First-principles data

At the r2SCAN+rVV10 level, BiInSeS2 [P21/m] shows an intralayer electron effective mass of 0.38 m_0, an n-type DOS effective mass of 0.59 m_0, a CB effective density of states at room temperature of 1.1e+19 per cm³, an energy offset of the second conduction band from the first of 0.47 eV, a m_h of 0.94 m_0 and a hole effective mass parallel to the layers of 0.92 m_0. At the r2SCAN+rVV10 level, AgSeO3 [C2/m] shows an intralayer electron effective mass of 1.4 m_0, an n-type DOS effective mass of 2.4 m_0, a CB effective density of states at room temperature of 9.2e+19 per cm³, an E(next same-spin CB) − E(lowest CB) of 0.16 eV, a m_h of 3.4 m_0 and a hole effective mass parallel to the layers of 6.9 m_0. At the r2SCAN+rVV10 level, MgHTe [C2/m] shows an intralayer electron effective mass of 0.32 m_0, an n-type DOS effective mass of 1.8 m_0, a CB effective density of states at room temperature of 5.9e+19 per cm³, an energy offset of the second conduction band from the first of 0.90 eV, a m_h of 2.7 m_0 and a hole effective mass parallel to the layers of 3.0 m_0. According to r2SCAN+rVV10, CuAlTe2 [Pm] has an intralayer electron effective mass of 0.55 m_0, an n-type DOS effective mass of 0.67 m_0, a CB effective density of states at room temperature of 1.4e+19 per cm³, an energy offset of the second conduction band from the first of 0.45 eV, a m_h of 0.41 m_0 and a hole effective mass parallel to the layers of 0.33 m_0. At the r2SCAN+rVV10 level, CsHg5Cl11 [C2/m] shows an intralayer electron effective mass of 0.45 m_0, an n-type DOS effective mass of 0.54 m_0, a CB effective density of states at room temperature of 9.9e+18 per cm³, an energy offset of the second conduction band from the first of 0.96 eV, a m_h of 4.0 m_0 and a hole effective mass parallel to the layers of 6.5 m_0. At the r2SCAN+rVV10 level, MgGeSe3 [P21/m] shows an intralayer electron effective mass of 0.24 m_0, an n-type DOS effective mass of 0.67 m_0, a CB effective density of states at room temperature of 1.4e+19 per cm³, an energy offset of the second conduction band from the first of 0.55 eV, a m_h of 0.88 m_0 and a hole effective mass parallel to the layers of 0.61 m_0. At the r2SCAN+rVV10 level, MnPt2Se6 [C2/m] shows an intralayer electron effective mass of 0.72 m_0, an n-type DOS effective mass of 1.4 m_0, a CB effective density of states at room temperature of 4.3e+19 per cm³, an E(next same-spin CB) − E(lowest CB) of 0.02 eV, a m_h of 0.93 m_0 and a hole effective mass parallel to the layers of 1.4 m_0. At the r2SCAN+rVV10 level, K(O2)F2 [C2/m] shows an intralayer electron effective mass of 11 m_0, an n-type DOS effective mass of 12 m_0, a CB effective density of states at room temperature of 1e+21 per cm³, an E(next same-spin CB) − E(lowest CB) of 0.65 eV, a m_h of 16 m_0 and a hole effective mass parallel to the layers of 23 m_0. According to r2SCAN meta-GGA, InGeTaS5 [P-1] has an intralayer electron effective mass of 0.37 m_0, an n-type DOS effective mass of 0.76 m_0, a CB effective density of states at room temperature of 1.7e+19 per cm³, an energy offset of the second conduction band from the first of 0.83 eV, a m_h of 1.3 m_0 and a hole effective mass parallel to the layers of 1.3 m_0. According to r2SCAN+rVV10, CaSb2O4 [C2/m] has an intralayer electron effective mass of 0.79 m_0, an n-type DOS effective mass of 2.1 m_0, a CB effective density of states at room temperature of 7.8e+19 per cm³, an energy offset of the second conduction band from the first of 0.06 eV, a m_h of 1.4 m_0 and a hole effective mass parallel to the layers of 1.1 m_0. At the r2SCAN+U+rVV10 level, nickel(II) hexafluoroantimonate (NiSb2F12) [P-1] shows an intralayer electron effective mass of 0.73 m_0, an n-type DOS effective mass of 0.73 m_0, a CB effective density of states at room temperature of 1.5e+19 per cm³, an E(next same-spin CB) − E(lowest CB) of 0.30 eV, a hole effective mass parallel to the layers of 42 m_0 and an effective hole mass for density of states calculations of 18 m_0. At the r2SCAN+rVV10 level, C6H6BrCuNO4 [P21/c] shows an intralayer electron effective mass of 32 m_0, an n-type DOS effective mass of 9.2 m_0, a CB effective density of states at room temperature of 7e+20 per cm³, an E(next same-spin CB) − E(lowest CB) of 0.00 eV, a separation between the spin-up and spin-down conduction band minima of 1.02 eV and a m_h of 13 m_0. According to r2SCAN+rVV10, ZnMoTeO6 [P21212] has an intralayer electron effective mass of 1.2 m_0, an n-type DOS effective mass of 3.3 m_0, a CB effective density of states at room temperature of 1.5e+20 per cm³, an energy offset of the second conduction band from the first of 0.00 eV, a m_h of 4.3 m_0 and a hole effective mass parallel to the layers of 5.7 m_0. At the r2SCAN+rVV10 level, C14H13AgBF4N5 [P-1] shows an intralayer electron effective mass of 9.8 m_0, an n-type DOS effective mass of 9.4 m_0, a CB effective density of states at room temperature of 7.2e+20 per cm³, an energy offset of the second conduction band from the first of 0.04 eV, a m_h of 22 m_0 and a hole effective mass parallel to the layers of 16 m_0. At the r2SCAN+rVV10 level, AlIrBr6 [C2] shows an intralayer electron effective mass of 3.0 m_0, an n-type DOS effective mass of 5.9 m_0, a CB effective density of states at room temperature of 3.6e+20 per cm³, an energy offset of the second conduction band from the first of 0.09 eV, a m_h of 2.3 m_0 and a hole effective mass parallel to the layers of 2.5 m_0. At the r2SCAN+rVV10 level, GdInI6 [C2] shows an intralayer electron effective mass of 1.3 m_0, an n-type DOS effective mass of 1.5 m_0, a CB effective density of states at room temperature of 4.8e+19 per cm³, an E(next same-spin CB) − E(lowest CB) of 0.57 eV, a separation between the spin-up and spin-down conduction band minima of 0.07 eV and a m_h of 1.4 m_0.